Simulation summary

Compound & Space group & Theory & Unit-cell volume [Å³] & Number of formula units Z \\
\hline
MgGa$_2$Ge & #123 & DFT-PBEsol & 72.02 & 1 \\